Task: estimate the PBEsol result for SrAg2Te2 (I4/mmm).
Answer: lowest zone-center optical phonon frequency (negative if imaginary) 59.56 1/cm

Q: What does r²SCAN give for monoclinic VZnBiCaO6 (P21, #4)?
A: The D_calc is 6.59 g/cm³, the energy above the convex hull of competing phases is 122 meV per atom and the atomisation energy per atom is 4.98 eV per atom.

Q: What does r2SCAN+U give for orthorhombic cobalt dioxide (Pbcn, #60)?
A: The main component Vzz of the EFG tensor at Co is -1.79 ×10²¹ V/m², the Co-site field-gradient asymmetry parameter is 0.94, the magnitude of CQ(Co) is 18.2 MHz, the highest nuclear quadrupole resonance frequency of cobalt is 3.53 MHz, the main component Vzz of the EFG tensor at O is 2.93 ×10²¹ V/m² and the O-site field-gradient asymmetry parameter is 0.74.

Task: estimate the SevenNet-l3i5 (machine-learned potential) result for monoclinic PbCdK2O4 (P2/m, #10) (remark: without LO-TO splitting).
Answer: highest phonon wavenumber at q = 0 (without LO–TO splitting) 441 1/cm

Task: estimate the r2SCAN+rVV10 result for tetragonal La5P4F (I4, #79).
Answer: incompressibility 65 GPa

Task: estimate the r2SCAN+rVV10 result for monoclinic UGa2Br8 (C2/m, #12).
Answer: distance between the nearest gallium and bromine atoms 2.30 Å and distance between the nearest uranium and bromine atoms 2.67 Å

Q: What does r2SCAN+rVV10 give for triclinic BaAs2S4 (P1, #1)?
A: The calculated bandgap energy is 2.2 eV.

Task: estimate the r²SCAN result for half-Heusler CuMgSb (F-43m, #216).
Answer: intrinsic resistivity at 300 K 26 μΩ·cm

Q: What does r²SCAN give for neutral Si on the Al site (4-fold site) in orthorhombic Al3Pt4Sr2Si (C222, #21) (30 atoms per supercell)?
A: The mean density of states in a window of roughly ±0.4 eV centred on EF is 0.471 states/eV per atom.

Q: What does r²SCAN give for cubic CoSnGe (F-43m, #216)?
A: The incompressibility is 119 GPa.

Task: estimate the r2SCAN+rVV10 result for SrCa2Bi2 (P-3m1).
Answer: modulus of rigidity (G) 17.3 GPa, modulus of elasticity in tension 43.9 GPa, Poisson coefficient 0.27, D_calc 5.18 g/cm³, bulk modulus under hydrostatic loading 30.3 GPa and universal elastic anisotropy index 0.68

Task: estimate the r²SCAN result for rhombohedral SnAlZn2Au4 (R-3m, #166).
Answer: real part ε1 of the complex permittivity for 633 nm light -22 and ε″(633 nm) 14